Calculated properties

| Crystal | Symmetry | System | Theory | Remark | Result |
|---|---|---|---|---|---|
| Zr6MnAs2 | P-62m | - | r2SCAN | - | elastic tensor component C$_{11}$ 207 GPa; elastic tensor component C$_{12}$ 85.5 GPa; elastic tensor component C$_{13}$ 83.3 GPa; elastic tensor component C$_{33}$ 140 GPa; elastic tensor component C$_{44}$ 79.2 GPa |
| heterosite ferric orthophosphate | - | - | r2SCAN+U | - | elastic tensor component C$_{11}$ 160 GPa; elastic tensor component C$_{12}$ 5.0 GPa; elastic tensor component C$_{13}$ 44.2 GPa; elastic tensor component C$_{22}$ 145 GPa; elastic tensor component C$_{23}$ 7.7 GPa; elastic tensor component C$_{33}$ 131 GPa |
| Cu2ZnSiS4 | Pmn21 | Si on Zn's site | HSE06 | further charges may be stable | (1+/2+) charge transition level above the VBM 0.90 eV; (1+/2+) charge transition level below the CBM 1.77 eV; (0/1+) charge transition level above the VBM 0.96 eV; (0/1+) charge transition level below the CBM 1.70 eV; (2-/0) charge transition level above the VBM 2.38 eV; (2-/0) charge transition level below the CBM 0.29 eV |
| TmMoO4F | P21/c | - | r2SCAN | - | wavenumber of the most intense infrared band 730 cm-1; absolute infrared intensity of the most intense band 1222 km/mol; total IR intensity 4954 km/mol; frequency of the highest polar LO mode 998 cm-1 |
| Ba$_2$NiLi | R3m, no. 160 | - | PET-OMat-S (machine-learned potential) | - | lowest q = 0 optical phonon frequency ν$_{opt}$ (minus sign if imaginary) 34.30 cm-1 |
| wolframite-type scandium orthotantalate | P2/c, no. 13 | point defect $\mathrm{W_{Ta}}$ | HSE06 | - | full width at half maximum of the emission band at room temperature for hole capture at charge 0 0.76 eV |
| Cu$_3$Ag | C2/m, no. 12 | - | r2SCAN | - | elastic tensor component C$_{11}$ 187 GPa; elastic tensor component C$_{12}$ 122 GPa; elastic tensor component C$_{13}$ 106 GPa; elastic tensor component C$_{22}$ 175 GPa; elastic tensor component C$_{23}$ 132 GPa; elastic tensor component C$_{33}$ 175 GPa |
| Y$_2$AuCu | P4/mmm, no. 123 | - | PET-MAD-S 1.6 (machine-learned potential) | without LO-TO splitting | highest optical phonon frequency at Γ 165 cm-1 |